Calculations on vacancy-mediated oxygen self-diffusion in rutile tin dioxide (doubly positive) with RPA+ on HSE06's orbitals (remark: not checked against measurements) yield a single-hop diffusion barrier at the shortest hop distance of 2.61 Å of 0.97 eV.

Calculations on Na_i migration in fluorite-type calcium fluoride (singly positive) with hybrid DFT (HSE06) yield an energy barrier for three-dimensional migration of 2.49 eV.

With hybrid DFT (HSE06), we obtain for gallium-vacancy-assisted migration of gallium-site beryllium in zincblende gallium arsenide (net charge -4) (remark: The guest and the vacancy have formal charges of one sign, so they may repel, and be kept together only by the definition; this method missed its lab check) a migration barrier in all three dimensions of 2.11 eV.

Calculations on Al_i migration in orthorhombic disilicon dinitride oxide (singly positive) with RPA+ on r2SCAN's orbitals (remark: this method missed its lab check) yield a migration energy Em parallel to [0 0 1] of 0.61 eV.

With RPA+ on HSE06's orbitals, we obtain for Si migration by the vacancy mechanism in Ga2O3 (β-phase, on Ga's site, paired with a vacancy of Ga, charge -2) (remark: r2SCAN's barrier changed by +0.40 eV from the smaller supercell to the larger, so it may not be converged in the cell's size; this method missed its lab check) a migration barrier in the (1 0 0) plane of 3.17 eV.

With RPA+ on r2SCAN's orbitals, we obtain for Mn_i migration in corundum aluminum oxide (triply positive, unpaired electrons: 2) (remark: If the spin changes on the way, to 4 unpaired electrons, the barrier in r2SCAN could be as low as 2.45 eV; In HSE06 the form with 4 unpaired electrons is 0.11 eV lower, and its own barrier is 2.27 eV; this method missed its lab check) a migration barrier in all three dimensions of 4.14 eV.

Calculations on Be_i migration in zincblende cadmium telluride (doubly positive) with RPA+ on HSE06's orbitals (remark: this method missed its lab check) yield a migration barrier in all three dimensions of 0.74 eV.

With RPA+ on r2SCAN's orbitals, we obtain for oxygen-vacancy-assisted migration of oxygen-site chlorine in rocksalt magnesium oxide (singly positive) (remark: At the highest saddle the closed shell isn't the lowest electronic state; this method missed its lab check) a migration barrier in all three dimensions of 4.88 eV.

Calculations on Al migration by the interstitial mechanism in ZnS (zinc-blende, charge +1) with RPA+ on HSE06's orbitals (remark: this method missed its lab check) yield a migration barrier in all three dimensions of 0.89 eV.

With DFT (r2SCAN), we obtain for Ta_i migration in 4H-silicon carbide (net charge 0, unpaired electrons: 1) (remark: this method missed its lab check) a migration barrier in the (0 0 1) plane of 1.97 eV.

Calculations on vacancy-mediated silicon self-diffusion in CrB-type scandium monosilicide (path: the easiest) with r2SCAN on a learned potential's paths yield a migration barrier of 0.68 eV.

With hybrid DFT (HSE06), we obtain for Ga_i migration in zincblende aluminum arsenide (singly positive) a migration barrier in all three dimensions of 1.36 eV.

Calculations on Ta_i migration in zincblende boron arsenide (singly positive) with hybrid DFT (HSE06) yield an energy barrier for three-dimensional migration of 3.17 eV.

With hybrid DFT (HSE06), we obtain for oxygen-vacancy-assisted migration of oxygen-site sulfur in monoclinic zirconium dioxide (doubly positive) a migration barrier in the (1 0 0) plane of 2.30 eV.

With RPA+ on HSE06's orbitals, we obtain for In_i migration in diamond-cubic silicon (singly positive) a migration barrier in all three dimensions of 1.24 eV.

With hybrid DFT (HSE06), we obtain for O migration by the vacancy mechanism in Y2O3 (bixbyite, charge +2) (remark: not checked against measurements) a hopping barrier ΔE_mig (single hop, 3rd shortest distance, d = 3.12 Å) of 0.61 eV.